With r²SCAN, we obtain for CoIr2Sn3 in Amm2 a unit cell volume of 227.8 Å³, a number of atoms in the cell of 12 and a volume per atom of 18.98 Å³.
With SevenNet-0 (machine-learned potential), we obtain for LuScNb2Si2 in Ima2 (remark: doubtful: it relaxed to a cell whose proportions differ from the given one's by over 8%) a unit cell volume of 920.5 Å³ and a number of formula units Z of 8.